crystal & space group & method & result \\
\hline
Ba4Hg3In & I4/mmm & r2SCAN & E_hull 11 meV per atom; E_coh 2.07 eV/atom; electronic density of states at the Fermi level N(EF) 0.71 per eV per atom; unrenormalized Sommerfeld coefficient γ0 13.36 mJ/(mol K²); density 7.13 g cm⁻³; formation energy E_f calculated with spin–orbit coupling (SOC) -0.613 eV/atom \\
CoNb3Te6 & P6322 & r2SCAN & E_hull 62 meV per atom; E_coh 4.21 eV/atom; electronic density of states at the Fermi level N(EF) 0.45 per eV per atom; unrenormalized Sommerfeld coefficient γ0 10.6 mJ/(mol K²); density 7.45 g cm⁻³; formation energy E_f calculated with spin–orbit coupling (SOC) -0.443 eV/atom \\
La8IrGa3 & P63mc & r2SCAN & E_hull 0.0 meV per atom; E_coh 4.48 eV/atom; electronic density of states at the Fermi level N(EF) 0.53 per eV per atom; unrenormalized Sommerfeld coefficient γ0 15.1 mJ/(mol K²); density 6.93 g cm⁻³; formation energy E_f calculated with spin–orbit coupling (SOC) -0.555 eV/atom \\
ordered ScPtIn0.5Al1.5 & Cm & r2SCAN & E_hull 33 meV per atom; E_coh 5.05 eV/atom; electronic density of states at the Fermi level N(EF) 0.37 per eV per atom; unrenormalized Sommerfeld coefficient γ0 3.48 mJ/(mol K²); density 7.77 g cm⁻³; formation energy E_f calculated with spin–orbit coupling (SOC) -0.967 eV/atom \\
Hf3Rh2Ga3 & P-62m & r2SCAN & E_hull 97 meV per atom; E_coh 5.52 eV/atom; electronic density of states at the Fermi level N(EF) 0.46 per eV per atom; unrenormalized Sommerfeld coefficient γ0 8.64 mJ/(mol K²); density 11.19 g cm⁻³; formation energy E_f calculated with spin–orbit coupling (SOC) -0.709 eV/atom \\
SrIn4 & C2/m & r2SCAN & E_hull 0.0 meV per atom; E_coh 2.68 eV/atom; electronic density of states at the Fermi level N(EF) 0.32 per eV per atom; unrenormalized Sommerfeld coefficient γ0 3.80 mJ/(mol K²); density 6.38 g cm⁻³ \\
MnCr2SbO8 & Cmmm & r²SCAN+U & E_hull 19 meV per atom; electronic density of states at the Fermi level N(EF) 0.17 per eV per atom; unrenormalized Sommerfeld coefficient γ0 4.7 mJ/(mol K²); density 5.62 g cm⁻³; formation energy E_f calculated with spin–orbit coupling (SOC) -1.954 eV/atom \\
Y2Ni3GaGe4 & P-4m2 & r2SCAN & E_hull 29 meV per atom; E_coh 4.71 eV/atom; electronic density of states at the Fermi level N(EF) 0.35 per eV per atom; unrenormalized Sommerfeld coefficient γ0 8.3 mJ/(mol K²); density 7.26 g cm⁻³ \\
TaW3 & Immm & r2SCAN & E_hull 5 meV per atom; E_coh 8.06 eV/atom; electronic density of states at the Fermi level N(EF) 0.34 per eV per atom; unrenormalized Sommerfeld coefficient γ0 3.20 mJ/(mol K²); density 18.62 g cm⁻³; formation energy E_f calculated with spin–orbit coupling (SOC) -0.092 eV/atom \\
CaPd2CuAs & P4/nmm & r2SCAN & E_hull 34 meV per atom; E_coh 4.08 eV/atom; electronic density of states at the Fermi level N(EF) 0.30 per eV per atom; unrenormalized Sommerfeld coefficient γ0 3.55 mJ/(mol K²); density 7.29 g cm⁻³ \\
VIr & Cmmm & r2SCAN & E_hull 20 meV per atom; E_coh 6.48 eV/atom; electronic density of states at the Fermi level N(EF) 0.35 per eV per atom; unrenormalized Sommerfeld coefficient γ0 1.68 mJ/(mol K²); density 14.75 g cm⁻³; formation energy E_f calculated with spin–orbit coupling (SOC) -0.582 eV/atom \\
In3SbTe2 & Immm & r²SCAN+rVV10 & E_hull 43 meV per atom; E_coh 2.94 eV/atom; electronic density of states at the Fermi level N(EF) 0.27 per eV per atom; unrenormalized Sommerfeld coefficient γ0 3.84 mJ/(mol K²); density 6.92 g cm⁻³; formation energy E_f calculated with spin–orbit coupling (SOC) -0.313 eV/atom \\